First-principles data

KW3Cl9 (P-31m) by r2SCAN+U → vibrational entropy S_vib at T = 50 K 74 J/(mol K), vibrational entropy S_vib at T = 100 K 179 J/(mol K), vibrational entropy S_vib at T = 200 K 346 J/(mol K), vibrational entropy S_vib at T = 298 K 462 J/(mol K), vibrational entropy S_vib at T = 600 K 680 J/(mol K), vibrational entropy S_vib at T = 1000 K 844 J/(mol K)
Ti5P3 (#193) by r²SCAN → vibrational entropy S_vib at T = 50 K 7.2 J/(mol K), vibrational entropy S_vib at T = 100 K 38.4 J/(mol K), vibrational entropy S_vib at T = 200 K 118.4 J/(mol K), vibrational entropy S_vib at T = 298 K 182.4 J/(mol K), vibrational entropy S_vib at T = 600 K 312.0 J/(mol K), vibrational entropy S_vib at T = 1000 K 411.2 J/(mol K)